Calculated properties

* SiNO glass (atomic ratio Si:N:O = 40:40:20), silicon antisite on the nitrogen site, mean across sites: HSE06 (remark: this method failed its lab check in oxides; a learned potential made the glass) effective Hubbard U in charge state +1 1.72 eV, effective Hubbard U in charge state 0 0.07 eV